{"formula": "trigonal IrSn2CsS6", "sg": "P-31m, trigonal", "xc": "DFT-PBE", "total magnetic moment per formula unit [μB]": 0.00}
{"formula": "rhombohedral Ti15ZrSr4Ba12O48", "sg": "R3m, rhombohedral", "xc": "r2SCANh", "magnetic moment [μB/formula unit]": 0.00}
{"formula": "cubic InCoRh2", "sg": "Fm-3m, cubic", "xc": "DFT-r2SCAN", "net magnetic moment [μB/formula unit]": 2.9}
{"formula": "trigonal Sn6CaTe2", "sg": "P-3m1, trigonal", "xc": "DFT-PBEsol", "magnetic moment [μB/formula unit]": 0.00}
{"formula": "HfMoO4", "sg": "C2/m", "xc": "r2SCAN+U", "magnetic moment [μB/formula unit]": 0.00}
{"formula": "tetragonal FeI4", "sg": "I-42m, tetragonal", "xc": "rVV10", "remark": "another spin order may be lower", "magnetic moment [μB/formula unit]": 4.0}
{"formula": "orthorhombic MgSrSi", "sg": "Pnma, orthorhombic", "xc": "DFT-r2SCAN", "total magnetic moment per formula unit [μB]": 0.00}
{"formula": "monoclinic Al20Ga3Zn18As19S20", "sg": "Cm, monoclinic", "xc": "r2SCANh", "net moment m per formula unit [μ_B]": 0.00}
{"formula": "hexagonal Co7Ge3Si", "sg": "P-6m2, hexagonal", "xc": "DFT-r2SCAN", "remark": "another spin order may be lower", "total magnetic moment per formula unit [μB]": 5.91}
{"formula": "In6VGe2O9", "sg": "I4/mmm", "xc": "DFT-r2SCAN", "remark": "another spin order may be lower", "magnetic moment per formula unit [μB]": 2.99}
{"formula": "monoclinic Ca2Li3SbO6", "sg": "C2/m, monoclinic", "xc": "DFT-r2SCAN", "total magnetic moment [μB per formula unit]": 0.00}
{"formula": "orthorhombic W3HfScC5", "sg": "Pmn2_1, orthorhombic", "xc": "DFT-r2SCAN", "magnetic moment [μB per formula unit]": 0.00}